Simulation summary

- Zr2CB in Pmma: PBEsol cell volume 107.9 Å³, number of atoms in the cell 8, volume per atom 13.49 Å³
- monoclinic PbCrGeO5 in C2/c, monoclinic: PBE+U unit cell volume 416.0 Å³, number of formula units Z 4
- monoclinic La2CePuN4 in P2/m, monoclinic: r2SCAN unit cell volume (Z = 1) 135.0 Å³, volume per atom 16.87 Å³
- B2 ScRh in Pm-3m: BLYP unit cell volume 34.94 Å³, number of formula units Z 1
- NaCl-type rubidium bromide: PBEsol cell volume V (8 atoms) 320.3 Å³, volume per atom 40.03 Å³
- hexagonal PtAu3 in P-6m2, hexagonal: EAM (force field) unit cell volume (Z = 1) 66.32 Å³, volume per atom 16.58 Å³
- tetragonal Ba5As3O in I4/mcm, tetragonal: r2SCAN conventional cell volume 1186 Å³, number of formula units Z 4
- Ca2Ir4ZnGa3 in P-4m2: r2SCAN conventional cell volume (Z = 1) 180.1 Å³